Computed values

1. Cu1 O4 Zn3 in Pm-3m, #221: vdW-DF-C09 unit cell volume 76.92 Å³, number of formula units Z 1
2. Au1 Pd5 in Cmmm, #65: DFT-PBEsol unit cell volume 179.1 Å³, number of formula units Z 2
3. Bi1 Ni1 P1 in Pca2₁, #29: DFT-PBEsol unit cell volume 213.4 Å³, number of atoms in the cell 12, volume per atom 17.79 Å³
4. Hf1 Pd4 Pt2 Zr1 in P4/mmm, #123: DFT-PBEsol conventional cell volume 125.0 Å³, number of formula units Z 1
5. BeCo2OF4 in I41/amd: r2SCAN+U volume of the conventional unit cell (32 atoms) 366.4 Å³, volume per atom 11.45 Å³
6. Ag2 Al1 Ni1 in F-43m, #216: EAM (force field) unit cell volume (Z = 4) 254.7 Å³, volume per atom 15.92 Å³
7. Co1 Cu1 Ir1 Ti1 in F-43m, #216: DFT (r2SCAN) cell volume 210.9 Å³, number of atoms in the cell 16
8. Ac1 Lu1 O3 in Pnma, #62: DFT (r2SCAN) unit cell volume 306.6 Å³, number of formula units Z 4
9. Nb1 W1 in Pm-3m, #221: SevenNet-l3i5 (machine-learned potential) unit cell volume (Z = 1) 34.15 Å³
10. Ca1 In4 Na1 Ni4 in P-1, #2: PET-OMat-S (machine-learned potential) cell volume (Z = 1) 204.1 Å³
11. La1 O2 Se1 Ti1 in P4/mmm, #123: SevenNet-0 (machine-learned potential) unit cell volume 82.79 Å³, number of formula units Z 1, volume per atom 16.56 Å³
12. Al1 Mg1 Se5 Y1 Zn1 in P3m1, #156: optB86b-vdW unit-cell volume 221.0 Å³, number of formula units Z 1